Computed values

Crystal & Symmetry & Case & Method & Result \\
\hline
Zr$_{4}$TaC$_{4}$ (zirconium tantalum carbide) & #87 & - & DFT-r2SCAN & second-order elastic constant C$_{16}$ -2.3 GPa \\
trigonal MgCl$_{2}$(0001) on top of cuprite Cu$_{2}$O(111) & - & - & r²SCAN+rVV10 & ideal work of separation 0.255 J/m²; minimum distance across the interface d$_{min}$ 2.86 Å; interface dipole (ID) -0.615 eV \\
Pa$_{2}$SI$_{8}$ & #12 & - & r²SCAN+rVV10 & volume per atom 47.8 Å^3/atom \\
Cu$_{2}$SnTe$_{3}$ (copper tin telluride) & #44 & - & r²SCAN+rVV10 & percentage change in lattice constant a for a volume change of 1% 0.34; Δb/b (%) per 1% ΔV/V 0.33; percent change in lattice parameter c per 1% change in volume 0.33 \\
MgZnSi$_{2}$P$_{4}$ & #82 & - & WC & heat of formation -0.36 eV/atom \\
bilayer with SnO on top of WSSe & - & - & r²SCAN+rVV10 with HSE06 band edges & barrier height for electrons going from WSSe to SnO 1.15 eV \\
Mg5Mn2O8 & Immm & - & r²SCAN+U & highest magnetic moment on any atom 4.20 μB; net magnetization 0.00 T; magnetic energy difference ΔE = E$_{other}$ − E$_{FM}$ (lowest-energy other order) -8 meV per magnetic atom \\
C6H6NO8PrS & P-1, No. 2 & - & r²SCAN+rVV10 & heat of formation -1.02 eV/atom \\
AgGaOS & #14 & electrons & HSE06 with spin–orbit coupling & maximum S²σ/τ at 600 K for abs(S) ≥ 100 μV/K 6.5 ×10¹⁰ W/(m K² s); maximum S²σ/τ at 900 K for abs(S) ≥ 100 μV/K 13 ×10¹⁰ W/(m K² s) \\
Al$_{2}$HfO$_{5}$ (aluminum hafnium oxide) & #63 & - & r²SCAN, with faces that a learned potential relaxed and DFT didn't & E$_{f}$ (5 nm NP, from slabs relaxed by MLIP, not DFT) -3.269 eV/atom \\
Mg-Zn compound MgZn$_{5}$ & #187 & at the lattice parameters of MgAl$_{5}$ & DFT-HSE06 & average DOS within approximately ±0.2 eV of the Fermi level 0.253 states/eV per atom \\
P63/mmc Pr(0001) on R-3m Ba3V2O8(0001) & - & - & r²SCAN+rVV10 & minimum distance across the interface d$_{min}$ 2.47 Å; interface dipole (ID) 2.74 eV \\